First-principles data

We ran r2SCAN+U on Ca8 Mn6 O23 Ti2 (Pmm2, #25) and found that its DOS at EF is 0.035 per eV per atom.
When Be1 O4 Zn3 (I-42m, #121) is calculated with r2SCAN, the ρ is 5.40 g/cm^3, the decomposition energy ΔEd (compound minus competing phases) is 39 meV atom⁻¹ and the cohesive energy of the solid is 4.35 eV/atom.
When Ge1 Ir1 Ti1 (P-62c, #190) is calculated with r2SCAN, the ρλ along the worst axis is 50.2 ×10⁻¹⁶ Ω m².
When conduction electrons in Ga2 S1 Si1 (I-42d, #122) is calculated with r2SCAN with spin–orbit coupling, the absolute Seebeck coefficient S(T = 600 K) at doping level N = 1e+18 cm⁻³ is -636 uV/K, the absolute Seebeck coefficient S(T = 600 K) at doping level N = 1e+19 cm⁻³ is -439 uV/K, the absolute Seebeck coefficient S(T = 600 K) at doping level N = 1e+20 cm⁻³ is -250 uV/K and the absolute Seebeck coefficient S(T = 600 K) at doping level N = 1e+21 cm⁻³ is -104 uV/K.
When Zr(HPO4)2·H2O (P2_1/c, #14) is calculated with r2SCAN+rVV10, the ΔHf is -2.22 eV/atom. Experimentally, it has a formation enthalpy of -827.8 kcal/mol for Zr(HPO4)2(H2O) (α, 298 K, fully crystalline, precipitated very slowly from HF, solution calorimetry).
We ran r2SCAN on Fe14 Mn1 Si1 (Cmmm, #65) and found that its modulus of rigidity is 69 GPa.
We ran r2SCAN on Br3 F1 Li4 (Pmn2_1, #31) and found that its me*[001] is 0.46 m₀, its electron mass parallel to the b-axis is 0.48 m₀ and its electron effective mass along the a axis is 0.51 m₀.
We ran r2SCAN+U on Co1 O4 P1 (C222_1, #20) and found that its ΔHf is -1.89 eV/atom.
When Au6 Y2 Zn1 (P-3m1, #164) is calculated with r2SCAN, the partial DOS of Y 4d states at EF per eV and Y atom is 0.69, the partial DOS of Au 5d states at EF per eV and Au atom is 0.059 and the partial DOS of Zn 3d states at EF per eV and Zn atom is 0.007.
When Ca6 Pt1 Rh2 (Immm, #71) is calculated with r2SCAN, the mean atoms-in-molecules (AIM) charge on Ca is 1.18 e, the mean atoms-in-molecules (AIM) charge on Rh is -2.32 e and the mean atoms-in-molecules (AIM) charge on Pt is -2.43 e.
We ran r2SCAN on Au1 Pd6 Ta1 (P4/mmm, #123) and found that its smallest palladium–palladium separation d_min is 2.73 Å, its Ta–Pd nearest-neighbor distance is 2.73 Å and its Pd–Au nearest-neighbor distance is 2.79 Å.
We ran PBEsol on the (311) surface plane of Al1 Fe5 S8 (F-43m, #216) (no spin) and found that its surface energy is 0.86 J m⁻².
We ran r2SCAN on Na2 Ni1 S1 Se1 (Cmc2_1, #36) and found that its energy above the convex hull is 36 meV atom⁻¹, its cohesive energy of the solid is 3.38 eV/atom and its ρ is 3.61 g/cm^3.
When ZnIrNbO6 (P42nm) is calculated with r2SCAN, the magnetization M is 0.00 Bohr magnetons per atom.
When Sr3YCrO6 (R-3c) is calculated with HSE06, the largest absolute integrated magnetization in any Cr atomic sphere is 2.46 μ_B.
When antimony-121 Mössbauer spectra of La1 Ru1 Sb3 (Pbcm, #57) is calculated with r2SCAN+rVV10, the site-averaged isomer shift δIS (rel. to InSb) is -0.05 mm/s.